Calculated properties

When SrCu3Ge4O12 in Im-3 (+2% biaxial strain in the (001) plane, other dimensions held) is calculated with HSE, the calculated bandgap is 3.27 eV.
When MgAs$_2$ in P2$_1$/c is calculated with r2SCAN+rVV10 shifted to the HSE06 gap, the n(0) is 2.85, the high-frequency dielectric constant ε$_∞$ is 8.10, the real part of the complex refractive index at 589 nm is 3.18, the optical anisotropy Δn in the long-wavelength limit is 0.165, the double refraction for 589 nm light is 0.219 and the lowest photon energy with direct absorption coefficient α$_{dir}$ ≥ 1 μm⁻¹ is 1.22 eV.
When La$_2$SbP in P4/mmm is calculated with r2SCAN+rVV10, the α$_s$ (opaque sample) is 64 %, the luminous transmittance of a 10 nm thick film is 45 %, the width of the photon-energy range with hyperbolic dispersion is 0.00 eV and the mean imaginary dielectric constant ε₂ due to interband transitions at wavelengths of 800 to 2500 nm is 10.
We ran HSE on PbBiO$_2$(IO$_3$) in Aem2 and found that its calculated direct gap E$_g$^dir is 1.39 eV and its calculated band gap including spin-orbit coupling is 1.49 eV.
When Sc$_6$Se$_2$S$_3$ in C2/m is calculated with HSE, the calculated bandgap is 0.00 eV.
When Y2ZnGe2 in C2/m is calculated with r²SCAN, the elastic tensor component C$_{44}$ is 61.8 GPa, the elastic tensor component C$_{55}$ is 48.5 GPa, the elastic tensor component C$_{66}$ is 53.4 GPa, the elastic tensor component C$_{15}$ is -7.7 GPa, the elastic tensor component C$_{25}$ is 3.5 GPa and the elastic tensor component C$_{35}$ is -1.8 GPa.
When ZnNiF$_5$ in C2/c is calculated with HSE, the calculated bandgap is 3.11 eV.
When CrCo$_4$GeB$_2$ in I4/mcm is calculated with r²SCAN, the net spin moment is 0.00 μ_B/atom.
We ran r2SCAN+U+rVV10 on Cs$_3$MnBr$_5$ in I4/mcm and found that its mean phonon frequency ⟨ω⟩ for Cs atoms is 54 cm^-1, its mean phonon frequency ⟨ω⟩ for Mn atoms is 174 cm^-1 and its mean phonon frequency ⟨ω⟩ for Br atoms is 81 cm^-1.
We ran LDA (VWN) on Zr$_2$NbC$_2$N in P$\bar{3}$m1 and found that its DOS within ~0.2 eV of E$_F$ is 0.255 states/eV per atom.
When tetragonal URu₂Si₂ in I4/mmm, #139 is calculated with r²SCAN, the μ$_{0M}$ is 0.33 T and the spin polarisation P(E$_F$) is 3 %.
We ran r2SCAN with spin–orbit coupling on free holes in TiNiSi-type TiPtGe (remark: The undoped crystal's own electrons and holes change the coefficient by 10 μV/K or more up to 10²⁰ per cm³ at 300 K, up to 10²¹ at 600 K and up to 10²¹ at 900 K, and the second set's often at heavier doping and lower temperature too. Those values hang on the overlap, and on giving electrons and holes the same relaxation time. HSE06 gives these bands no gap) and found that its maximum PF/τ at 300 K is 16 ×10¹⁰ W/(m K² s), its maximum PF/τ at 600 K is 17 ×10¹⁰ W/(m K² s) and its maximum PF/τ at 900 K is 11 ×10¹⁰ W/(m K² s).